{"formula": "Hf3Co8Au", "sg": "P3m1", "xc": "r2SCAN meta-GGA", "ρ_calc [g/cm3]": 12.4}
{"formula": "Ti5Sb3", "sg": "Pnma", "xc": "r2SCAN meta-GGA", "ρ_calc [g/cm3]": 6.56}
{"formula": "Th₂Cu₂Sn", "sg": "P4/mbm, #127", "xc": "r²SCAN+rVV10", "ρ_calc [g/cm3]": 10.51, "formation energy ΔEcp relative to the most competing phases [meV per atom]": 13, "energy of cohesion [eV/atom]": 5.27, "DOS at the Fermi level [per eV per atom]": 0.76}
{"formula": "Lu₂CdO₄", "sg": "Fd3̄m, #227", "xc": "r2SCAN meta-GGA", "ρ_calc [g/cm3]": 8.54, "formation energy ΔEcp relative to the most competing phases [meV per atom]": 52, "energy of cohesion [eV/atom]": 6.08}
{"formula": "a-Se₀.₄₂Ge₀.₃₁Sb₀.₁₆As₀.₁₁", "xc": "r²SCAN+rVV10", "remark": "a learned potential made the glass", "density d [g/cm3]": 4.96}
{"formula": "Cu2HgTiTe4", "sg": "P-42m", "xc": "r2SCAN meta-GGA", "ρ_calc [g/cm3]": 6.29, "energy of cohesion [eV/atom]": 3.18}
{"formula": "a-Zr₀.₃₉Hf₀.₃₁La₀.₃Ox", "xc": "r²SCAN+rVV10", "remark": "a learned potential made the glass", "volumetric mass density [g/cm3]": 7.013, "Young's modulus of elasticity [GPa]": 132.028, "average cation CN": 6.718, "mean bond length [Å]": 2.251, "formation energy E_f [eV/atom]": -3.741}
{"formula": "amorphous Ti51Nb35Ta14 oxide", "xc": "r²SCAN+rVV10", "remark": "a learned potential made the glass", "volumetric mass density [g/cm3]": 4.762, "Young's modulus of elasticity [GPa]": 99.735, "average cation CN": 5.612, "mean bond length [Å]": 1.948, "formation energy E_f [eV/atom]": -3.082}
{"formula": "ZnIn₂SiO₆", "sg": "R3, #146", "xc": "r2SCAN meta-GGA", "ρ_calc [g/cm3]": 6.548, "nearest-neighbor distance averaged over all atoms [Å]": 1.890, "unit-cell parameter a [Å]": 5.195, "c-axis length [Å]": 13.64, "mean bond length between the Si site and its 6 nearest neighbours [Å]": 1.819}
{"formula": "stannite-type copper zinc silicon selenide", "measured": "Cu2ZnSiSe4 (Pmn21): density = 5.25 g/cm³", "xc": "r2SCAN meta-GGA", "ρ_calc [g/cm3]": 5.27, "formation energy ΔEcp relative to the most competing phases [meV per atom]": 6, "energy of cohesion [eV/atom]": 3.49}
{"formula": "amorphous Al54Hf26Si12Y8 oxide", "xc": "r²SCAN+rVV10", "remark": "a learned potential made the glass", "volumetric mass density [g/cm3]": 5.257, "Young's modulus of elasticity [GPa]": 141, "average cation CN": 5.20, "mean bond length [Å]": 1.944, "formation energy E_f [eV/atom]": -3.38}
{"formula": "CoNiW₂Sb₄", "sg": "P3̄m1, #164", "xc": "r2SCAN meta-GGA", "ρ_calc [g/cm3]": 10.91, "nearest-neighbor distance averaged over all atoms [Å]": 2.595, "unit-cell parameter a [Å]": 3.753, "c-axis length [Å]": 12.13, "mean bond length between the Sb site and its 6 nearest neighbours [Å]": 2.649}
{"formula": "LaGeP₂", "sg": "C2/m, #12", "xc": "r²SCAN+rVV10", "ρ_calc [g/cm3]": 5.21, "DOS at the Fermi level [per eV per atom]": 0.12}
{"formula": "SrMn₄O₈", "sg": "R3̄m, #166", "xc": "r²SCAN+U", "ρ_calc [g/cm3]": 4.06}
{"formula": "Y11Ir5O28", "sg": "P1", "xc": "r2SCAN meta-GGA", "ρ_calc [g/cm3]": 7.09}
{"formula": "MoW₂H₃", "sg": "Cmcm, #63", "xc": "r2SCAN meta-GGA", "ρ_calc [g/cm3]": 14.76, "nearest-neighbor distance averaged over all atoms [Å]": 2.058, "unit-cell parameter a [Å]": 8.756, "unit-cell parameter b [Å]": 5.057, "c-axis length [Å]": 4.744, "average bond length from W to its 6 closest atoms [Å]": 2.062}